First-principles data

At the r²SCAN level, CdZn3O4 (R3m) (-2.4% biaxial strain in the (11-20) plane, other dimensions held) (remark: without LO-TO splitting) shows a top optical phonon of 624 cm⁻¹. According to PET-OMat-S (machine-learned potential), Fe2IrAl3 (P4/mmm) (remark: without LO-TO splitting) has a top optical phonon of 389 cm⁻¹. At the PET-OMat-S (machine-learned potential) level, Ti5WSb2 (P-4m2) (remark: without LO-TO splitting) shows a top optical phonon of 317 cm⁻¹. At the PET-OMat-S (machine-learned potential) level, ScSi2 (Cmcm) (remark: without LO-TO splitting) shows a top optical phonon of 426 cm⁻¹. According to PBEsol, Cd3SeTe2 (Pmm2) (remark: without LO-TO splitting) has a top optical phonon of 183 cm⁻¹. At the HSE06 level, Na4H2O2BrCl (Pm) (-3% uniaxial strain along [010]) (remark: without LO-TO splitting) shows a top optical phonon of 3819 cm⁻¹. According to GAM, CrIn4 (Im-3m) (remark: without LO-TO splitting) has a top optical phonon of 250 cm⁻¹. At the PBEsol level, SrPbWO6 (P312) (remark: without LO-TO splitting) shows a top optical phonon of 751 cm⁻¹. At the r²SCAN+rVV10 level, NaBr·2H2O (P21/c) (remark: without LO-TO splitting) shows a top optical phonon of 3673 cm⁻¹. According to PBEsol, MgAgCl3 (P-31m) (remark: without LO-TO splitting) has a top optical phonon of 301 cm⁻¹. At the r²SCAN level, CoAlCu (I4mm) (remark: without LO-TO splitting) shows a top optical phonon of 334 cm⁻¹. At the r²SCAN level, TaPt (Pmma) (+2% uniaxial strain along [001]) (remark: without LO-TO splitting) shows a top optical phonon of 179 cm⁻¹.